MgPbCdSnTe4 (space group P2/m) was studied in SCAN, where its unit cell volume (8 atoms) equals 241.6 Å³. Within r2SCAN meta-GGA, In3GaNSb3 (space group R3m) is found to have a cell volume V (hexagonal axes) of 680.4 Å³, a number of atoms in the cell of 24 and a volume per atom of 28.35 Å³. Within PET-OMat-S (machine-learned potential), Pt2SiO4 (space group Fd-3m) is found to have a unit cell volume (Z = 8) of 664.1 Å³. Within HSEsol, OsTe2 (space group Pa-3) is found to have a volume of the conventional unit cell of 256.6 Å³ and a number of formula units Z of 4. Ca3YNi6 (space group Amm2) was studied in r2SCAN meta-GGA, where its unit cell volume equals 378.8 Å³ and its number of formula units Z equals 2. B20 RuGe was studied in r2SCAN0, where its volume of the unit cell (Z = 4) equals 111.0 Å³. GdLuY2RuBr5 (space group P1) was studied in r2SCAN meta-GGA, where its cell volume V equals 1183 Å³ and its number of atoms in the cell equals 40. Within r2SCAN+D4, Bi2S2Se (space group Immm) is found to have a cell volume V of 296.2 Å³ and a number of atoms in the cell of 10. Within optB86b-vdW, Y3InO (space group Pm-3m) is found to have a conventional cell volume (5 atoms) of 106.8 Å³. AgCoCl3 (space group P3m1) was studied in r2SCAN+rVV10, where its unit cell volume equals 103.9 Å³ and its number of formula units Z equals 1. TaNbW2 (space group Pmmm) was studied in SevenNet-0 (machine-learned potential), where its unit-cell volume equals 68.52 Å³ and its number of formula units Z equals 1. HfZr2Zn3 (space group P4/mmm) was studied in HSE06 hybrid DFT, where its cell volume V (Z = 1) equals 109.9 Å³. NbS3-V (space group P21/m) was studied in DFT (PBE), where its unit cell volume equals 164.0 Å³ and its number of formula units Z equals 2. HfZrCo2Zn2 (space group Pm) was studied in PET-OMat-S (machine-learned potential), where its cell volume equals 91.68 Å³ and its number of formula units Z equals 1. ZnPt (space group Pm-3m) was studied in r2SCAN meta-GGA, where its unit cell volume equals 28.38 Å³ and its number of atoms in the cell equals 2. Na2Mg3Sn2 (space group Ibam) was studied in r2SCAN meta-GGA, where its unit cell volume equals 695.8 Å³, its number of formula units Z equals 4 and its volume per atom equals 24.85 Å³.